First-principles data

ScHf2B6 (P6/mmm) / r2SCAN / lowest optical phonon at the zone centre (negative if imaginary): 175.9 cm⁻¹ / mean linear thermal expansion coefficient at 300 K: 5.066 10⁻⁶/K / mean Grüneisen parameter at 300 K: 1.359 / heat capacity at constant pressure at 300 K: 144.63 J/(mol K) / entropy at 298.15 K: 115.11 J/(mol K)
orthorhombic SrSbF$_{5}$ (Pbcm, No. 57) / r2SCAN / isochoric heat capacity (50 K): 42.0 J/(mol K) / isochoric heat capacity (100 K): 87.5 J/(mol K) / isochoric heat capacity (200 K): 135.1 J/(mol K) / isochoric heat capacity (298 K): 154.0 J/(mol K) / isochoric heat capacity (600 K): 168.7 J/(mol K) / isochoric heat capacity (1000 K): 172.2 J/(mol K)
tetragonal Fe$_{4}$STe$_{3}$ (P4mm, No. 99) / PBEsol+DMFT / electronic heat capacity coefficient γ: 63.312 mJ/(mol K²)
tetragonal Sc$_{2}$NiGa$_{8}$ (P4/mmm, No. 123) / r2SCAN / energy above hull: 0.0 meV/atom / cohesive energy: 3.71 eV/atom / states at Fermi level: 0.29 per eV per atom / unenhanced Sommerfeld coefficient: 7.5 mJ/(mol K²) / density: 6.56 g/cm³
ScNi4In (F-43m) / PBEsol+DMFT / electronic heat capacity coefficient γ: 13.932 mJ/(mol K²)
trigonal Sc$_{2}$CuAgSn$_{2}$ (P3m1, No. 156) / r2SCAN / energy above hull: 23 meV/atom / cohesive energy: 4.09 eV/atom / states at Fermi level: 0.16 per eV per atom / unenhanced Sommerfeld coefficient: 2.22 mJ/(mol K²) / density: 6.79 g/cm³ / formation energy with spin-orbit coupling: -0.532 eV/atom
tetragonal Ta$_{4}$NiGa (P4/mcc, No. 124) / r2SCAN / energy above hull: 0.0 meV/atom / cohesive energy: 6.84 eV/atom / states at Fermi level: 0.50 per eV per atom / unenhanced Sommerfeld coefficient: 7.14 mJ/(mol K²) / density: 14.6 g/cm³ / formation energy with spin-orbit coupling: -0.294 eV/atom
tetragonal RhAl$_{8}$ (I4/mmm, No. 139) / r2SCAN / energy above hull: 89 meV/atom / cohesive energy: 4.02 eV/atom / states at Fermi level: 0.50 per eV per atom / unenhanced Sommerfeld coefficient: 10.71 mJ/(mol K²) / density: 3.85 g/cm³
ThCr2Si2-type TbFe2Ge2 (I4/mmm), (100) surface, 5.9 Å film / PBEsol+DMFT / electronic heat capacity coefficient γ: 58.35 mJ/(mol K²)
orthorhombic MnSnS$_{3}$ (Pnma, No. 62) / r²SCAN+rVV10 / vibrational entropy (50 K): 20.0 J/(mol K) / vibrational entropy (100 K): 53.0 J/(mol K) / vibrational entropy (200 K): 113.0 J/(mol K) / vibrational entropy (298 K): 156.5 J/(mol K) / vibrational entropy (600 K): 239.5 J/(mol K) / vibrational entropy (1000 K): 302.5 J/(mol K)
Ti13Sn8N7 (R-3m) / r²SCAN, harmonic, at constant volume / harmonic heat capacity at 298 K by r2SCAN: 594 J/(mol K)
(100) tetragonal HfFeGe surface (I4/mmm, No. 139), 3.7 Å film / PBEsol+DMFT / electronic heat capacity coefficient γ: 24.213 mJ/(mol K²)
tetragonal Ir$_{3}$Ga (I4/mcm, No. 140) / PBEsol / lowest optical phonon at the zone centre (negative if imaginary): 69.29 cm⁻¹ / mean linear thermal expansion coefficient at 300 K: 7.465 10⁻⁶/K / mean Grüneisen parameter at 300 K: 2.403 / heat capacity at constant pressure at 300 K: 99.08 J/(mol K) / entropy at 298.15 K: 146.80 J/(mol K)
La2Pd2Au3 (C2/m) / r2SCAN / energy above hull: 18 meV/atom / cohesive energy: 4.59 eV/atom / states at Fermi level: 0.39 per eV per atom / unenhanced Sommerfeld coefficient: 6.44 mJ/(mol K²) / density: 11.82 g/cm³ / formation energy with spin-orbit coupling: -0.836 eV/atom
rhombohedral InZrSeS (R3m, No. 160) / r2SCAN / energy above hull: 80 meV/atom / cohesive energy: 4.60 eV/atom / states at Fermi level: 0.51 per eV per atom / unenhanced Sommerfeld coefficient: 4.80 mJ/(mol K²) / density: 5.33 g/cm³
HfZr2Ni3PdAs4 (Pm) / r2SCAN / energy above hull: 38 meV/atom / cohesive energy: 5.14 eV/atom / states at Fermi level: 0.14 per eV per atom / unenhanced Sommerfeld coefficient: 3.6 mJ/(mol K²) / density: 8.55 g/cm³ / formation energy with spin-orbit coupling: -0.844 eV/atom
trigonal ZrCo$_{2}$P$_{2}$ (P-3m1, No. 164), +3% uniaxial strain along [11-20] / PBEsol+DMFT / electronic heat capacity coefficient γ: 14.575 mJ/(mol K²)
hexagonal YMgAg (P-62m, No. 189) / r2SCAN / isochoric heat capacity (50 K): 30.3 J/(mol K) / isochoric heat capacity (100 K): 54.3 J/(mol K) / isochoric heat capacity (200 K): 68.4 J/(mol K) / isochoric heat capacity (298 K): 71.7 J/(mol K) / isochoric heat capacity (600 K): 74.1 J/(mol K) / isochoric heat capacity (1000 K): 74.4 J/(mol K)
cubic CaCo$_{4}$Sb$_{12}$ (Im-3, No. 204) / r2SCAN / energy above hull: 56 meV/atom / cohesive energy: 3.23 eV/atom / states at Fermi level: 0.39 per eV per atom / unenhanced Sommerfeld coefficient: 15.6 mJ/(mol K²) / density: 7.53 g/cm³ / formation energy with spin-orbit coupling: -0.192 eV/atom
tetragonal PdCd (P4/mmm, No. 123) / r²SCAN, harmonic / ratio of the lowest phonon gap's upper edge to its lower (1 if there is no gap) by r2SCAN: 1 / zero-point energy by r2SCAN: 22.1 meV per atom / vibrational entropy at 298 K by r2SCAN: 81.4 J/(mol K)
orthorhombic NbTiMo$_{4}$ (Cmmm, No. 65) / PBEsol+DMFT / electronic heat capacity coefficient γ: 8.904 mJ/(mol K²)
tetragonal HfTiZnIn (P4mm, No. 99), +2.4% biaxial strain in the (001) plane / PBEsol+DMFT / electronic heat capacity coefficient γ: 12.508 mJ/(mol K²)
tetragonal RbRh$_{2}$BiSb (I4mm, No. 107) / r²SCAN+rVV10 / energy above hull: 9 meV/atom / cohesive energy: 3.98 eV/atom / states at Fermi level: 0.34 per eV per atom / unenhanced Sommerfeld coefficient: 4.00 mJ/(mol K²) / density: 7.83 g/cm³ / formation energy with spin-orbit coupling: -0.397 eV/atom
CaCuP2 (Fmm2) / r2SCAN / energy above hull: 97 meV/atom / cohesive energy: 3.88 eV/atom / states at Fermi level: 0.42 per eV per atom / unenhanced Sommerfeld coefficient: 3.92 mJ/(mol K²) / density: 3.83 g/cm³
tetragonal ScSi$_{2}$ (I4$_{1}$/amd, No. 141) / r2SCAN / energy above hull: 76 meV/atom / cohesive energy: 4.96 eV/atom / states at Fermi level: 0.40 per eV per atom / unenhanced Sommerfeld coefficient: 2.85 mJ/(mol K²) / density: 3.32 g/cm³
orthorhombic LaY$_{2}$GaO$_{6}$ (Cmc2$_{1}$, No. 36) / PET-MAD, harmonic, at constant volume, on a structure that the potential relaxed and DFT didn't / harmonic heat capacity at 298 K by a learned potential: 202 J/(mol K)
trigonal HfTiSe$_{2}$Te$_{2}$ (P3m1, No. 156) / PBEsol+DMFT / electronic heat capacity coefficient γ: 4.794 mJ/(mol K²)
monoclinic Mo$_{2}$Rh$_{5}$Pt$_{5}$ (C2/m, No. 12) / r2SCAN / energy above hull: 0.0 meV/atom / cohesive energy: 5.82 eV/atom / states at Fermi level: 0.74 per eV per atom / unenhanced Sommerfeld coefficient: 21.0 mJ/(mol K²) / density: 15.97 g/cm³ / formation energy with spin-orbit coupling: -0.244 eV/atom
orthorhombic VFe$_{4}$Rh (Cmmm, No. 65) / r2SCAN / energy above hull: 0.0 meV/atom / cohesive energy: 4.97 eV/atom / states at Fermi level: 0.62 per eV per atom / unenhanced Sommerfeld coefficient: 8.70 mJ/(mol K²) / density: 8.28 g/cm³
amorphous Zr$_{0.53}$Ti$_{0.47}$O$_{2}$ / r²SCAN+rVV10 (remark: a learned potential made the glass) / vibrational entropy at 300 K: 2.15 k_B per atom / zero-point energy: 71.7 meV/atom
amorphous Ge$_{0.85}$Si$_{0.1}$La$_{0.05}$O$_{1.98}$ / r²SCAN+rVV10 (remark: a learned potential made the glass) / vibrational entropy at 300 K: 2.29 k_B per atom / zero-point energy: 80.5 meV/atom
rhombohedral BaAu$_{9}$Sb$_{2}$ (R-3m, No. 166) / r2SCAN / energy above hull: 91 meV/atom / cohesive energy: 3.35 eV/atom / states at Fermi level: 0.35 per eV per atom / unenhanced Sommerfeld coefficient: 10.0 mJ/(mol K²) / density: 12.74 g/cm³ / formation energy with spin-orbit coupling: -0.188 eV/atom